When LiGaCrO4 (C2/c) is calculated with r²SCAN+U shifted to the HSE06 gap, the refractive index at 589 nm at 55° to the c axis is 2.16, the n (λ = 589 nm, E at 11° to a) is 2.49 and the refractive index n along [010] at λ = 589 nm is 2.51.